Simulation summary

r²SCAN+U predicts that tetragonal CrGeRuO6 (P4_2nm) has a formation enthalpy of -1.76 eV per atom.
DFT (LDA) predicts that triclinic Sn7PbO12 (P1) (remark: doubtful: it includes the strain energy of another functional's geometry) has a formation enthalpy of -1.48 eV per atom.